r²SCAN with spin–orbit coupling run on cubic La2O3 [Ia-3], holes finished: maximum S²σ/τ at 300 K = 3.7 ×10¹⁰ W/(m K² s), maximum S²σ/τ at 600 K = 5.2 ×10¹⁰ W/(m K² s)
r²SCAN+rVV10 run on SrSb3 [C2/m] finished: 44 component of the elastic stiffness tensor in Voigt notation = 10.0 GPa, 55 component of the elastic stiffness tensor in Voigt notation = 25.2 GPa, 66 component of the elastic stiffness tensor in Voigt notation = 29.2 GPa, 15 component of the elastic stiffness tensor in Voigt notation = 3.6 GPa, 25 component of the elastic stiffness tensor in Voigt notation = 0.9 GPa, 35 component of the elastic stiffness tensor in Voigt notation = 7.3 GPa
r²SCAN+U run on MgNi₂WO₆ [R3] finished: ΔE_hull = 63 meV per atom, density = 6.72 g cm⁻³
r2SCAN run on YTlGeI₆ [P312] finished: frequency of the lowest Γ-point optical mode (negative values denote imaginary frequencies) = 18.76 1/cm, direction-averaged optical dielectric constant = 4.892, static refractive index n(0) averaged over directions = 2.212, birefringence (ne − no) = -0.129
r2SCAN run on Ba₂MgAu [Amm2] finished: shortest Mg–Au distance = 2.78 Å, shortest Ba–Mg distance = 3.54 Å, shortest Ba–Au distance = 3.55 Å
r2SCAN run on YRuB [P-6m2] finished: ΔEf = -0.5 eV per atom
HSE06 run on LaCu3Ru4O12 [Im-3] finished: calculated bandgap Eg for a single spin orientation = 2.73 eV
isotropic Eliashberg theory in r²SCAN run on TiNbV₃Mo [R3m], spin-orbit: if heavy finished: Tc (iso. Eliashberg, r2SCAN, incl. any SOC correction) = 6.0 K
r2SCAN run on La₈Ag₂Sn [C2/m] finished: ε″ (interband, 3 eV) = 9.3, ε″ (interband, 5 eV) = 4.6
r²SCAN+rVV10 run on amorphous As23Ga23Ge21Se33 (remark: a learned potential made the glass) finished: density = 4.94 g cm⁻³
r2SCAN run on Hf₃NbFe₄ [P4/mmm] finished: (ρλ)_max (worst transport axis) = 18.4 ×10⁻¹⁶ Ω m²
HSEsol run on MgPd₂In₃ [P6/mmm] finished: DOS within ~0.2 eV of EF = 0.289 states/eV per atom, elastic stiffness c11 = 73.20 GPa, elastic stiffness c12 = 89.07 GPa, elastic stiffness c13 = 84.59 GPa, elastic stiffness c33 = 173.4 GPa, elastic stiffness c44 = 51.33 GPa
r2SCAN run on Mg₂MnN₂ [C2/m] finished: hole eff. mass (b direction) = 0.58 m_0, m*h (25° off [101]) = 1.8 m_0, m*h (2° off [10−1]) = 3.0 m_0
PBEsol run on PtAu₂AgIn₂ [R3m], at 4.5 gigapascals finished: volume per atom = 20 Å³ per atom
r2SCAN run on V₂SiO₅ [I4₁/amd], under uniaxial strain of -4.5% in the [001] direction (remark: without LO-TO splitting) finished: top zone-centre optical mode = 982 1/cm
r2SCAN run on MgMn3Fe3P4 [P-6m2] finished: average partial charge on magnesium by Bader partitioning = 1.67 e, average partial charge on manganese by Bader partitioning = 0.75 e, average partial charge on iron by Bader partitioning = 0.15 e, average partial charge on phosphorus by Bader partitioning = -1.10 e